First-principles data

PBEsol+DMFT run on CrRu2 (No. 194), (10-10) face, 3.6 Å thick finished: electronic heat capacity coefficient γ = 18.051 mJ/(mol K²)
DFT (r2SCAN) run on SrCu4Sn2 (No. 140) finished: vibrational entropy (50 K) = 37.1 J/(mol K), vibrational entropy (100 K) = 109.2 J/(mol K), vibrational entropy (200 K) = 212.8 J/(mol K), vibrational entropy (298 K) = 278.6 J/(mol K), vibrational entropy (600 K) = 398.3 J/(mol K), vibrational entropy (1000 K) = 487.2 J/(mol K)
DFT (r2SCAN) run on Zr4Nb2C3P3 (C2/c) finished: energy above hull = 34 meV/atom, cohesive energy = 6.85 eV/atom, states at Fermi level = 0.28 per eV per atom, unenhanced Sommerfeld coefficient = 7.9 mJ/(mol K²), density = 6.27 g/cm³
DFT (r2SCAN) run on SrHfPd2 (No. 123) finished: energy above hull = 38 meV/atom, cohesive energy = 4.71 eV/atom, states at Fermi level = 0.54 per eV per atom, unenhanced Sommerfeld coefficient = 5.12 mJ/(mol K²), density = 9.17 g/cm³, formation energy with spin-orbit coupling = -0.622 eV/atom
DFT (r2SCAN) run on Sc3SnB (No. 221) finished: specific heat at 300 K = 0.418 J/(g K), electrons part of heat capacity = 1.0 J/(mol K)
DFT (r2SCAN) run on Zr2GeSiS2 (No. 115) finished: energy above hull = 3 meV/atom, cohesive energy = 5.64 eV/atom, states at Fermi level = 0.12 per eV per atom, unenhanced Sommerfeld coefficient = 1.68 mJ/(mol K²), density = 5.51 g/cm³
PBEsol+DMFT run on Ti2Ru6B (No. 225) finished: electronic heat capacity coefficient γ = 34.731 mJ/(mol K²)
DFT (r2SCAN) run on La2PtAu2 (No. 12) finished: energy above hull = 28 meV/atom, cohesive energy = 5.09 eV/atom, states at Fermi level = 0.54 per eV per atom, unenhanced Sommerfeld coefficient = 6.30 mJ/(mol K²), density = 11.36 g/cm³, formation energy with spin-orbit coupling = -1.006 eV/atom
PBEsol+DMFT run on ZrV2S4Se2 (No. 164), -2.25% biaxial strain parallel to (0001) finished: electronic heat capacity coefficient γ = 39.546 mJ/(mol K²)
DFT (r2SCAN) run on Au2MnIn (Fm-3m) finished: energy above hull = 67 meV/atom, cohesive energy = 3.37 eV/atom, states at Fermi level = 0.36 per eV per atom, unenhanced Sommerfeld coefficient = 3.40 mJ/(mol K²), density = 13 g/cm³, formation energy with spin-orbit coupling = -0.261 eV/atom
r²SCAN+U run on silver jarosite (AgFe3(SO4)2(OH)6) finished: isochoric heat capacity (50 K) = 70 J/(mol K), isochoric heat capacity (100 K) = 164 J/(mol K), isochoric heat capacity (200 K) = 299 J/(mol K), isochoric heat capacity (298 K) = 390 J/(mol K), isochoric heat capacity (600 K) = 517 J/(mol K), isochoric heat capacity (1000 K) = 572 J/(mol K)
DFT (r2SCAN) run on Nb2Rh3Ir3 (Pmmm) finished: energy above hull = 3 meV/atom, cohesive energy = 6.95 eV/atom, states at Fermi level = 0.39 per eV per atom, unenhanced Sommerfeld coefficient = 7.36 mJ/(mol K²), density = 15.19 g/cm³, formation energy with spin-orbit coupling = -0.629 eV/atom